First-principles data

AlN [F-43m]
functional: DFT-r2SCAN
frequency of the most intense IR-active phonon: 664 cm⁻¹
IR intensity of the most intense mode: 2054 km/mol
total intensity of the IR-active modes: 2054 km/mol
highest infrared-active longitudinal optical mode frequency: 911 cm⁻¹
experiment: zone-centre LO phonon 902 cm⁻¹ (zincblende)

BeZnTeSe [No. 26]
functional: MN12-L
orientationally averaged effective hole mass (harmonic average): 0.424 mₑ